According to DFT-HSE06, Ac2CuMnO6 (C2/m) has a maximum magnitude of the atomic-sphere moment μ(Mn) of 2.71 μ_B and a maximum magnitude of the atomic-sphere moment μ(Cu) of 0.79 μ_B.
According to DFT-HSE06, FeP4O12 (P21) has a maximum magnitude of the atomic-sphere moment μ(Fe) of 4.10 μ_B and a maximum magnitude of the atomic-sphere moment μ(O) of 0.43 μ_B.
At the DFT-HSE06 level, Cr1 O7 P2 Zn1 (No. 2) shows a maximum magnitude of the atomic-sphere moment μ(Cr) of 3.08 μ_B.
At the DFT-HSE06 level, F3 Mn1 (No. 2) shows a maximum magnitude of the atomic-sphere moment μ(Mn) of 3.31 μ_B. In the lab, F3 Mn1 (monoclinic, C2/c) shows an ordered moment of 4 μB (for Mn, neutron diffraction).
According to DFT-HSE06, As2 Ba2 Fe1 O6 (No. 12) has a maximum magnitude of the atomic-sphere moment μ(Fe) of 3.45 μ_B.
At the DFT-HSE06 level, Co1 F3 (No. 21) shows a maximum magnitude of the atomic-sphere moment μ(Co) of 3.18 μ_B. In the lab, Co1 F3 (R-3c) shows an ordered moment of 4.4 μB (for Co, 4.2 K).
At the DFT-HSE06 level, RbCaMnCl5 (C2/c) shows a maximum magnitude of the atomic-sphere moment μ(Mn) of 4.36 μ_B.
At the DFT-HSE06 level, Cr1 Nb3 O24 P6 (No. 146) shows a maximum magnitude of the atomic-sphere moment μ(Cr) of 2.45 μ_B.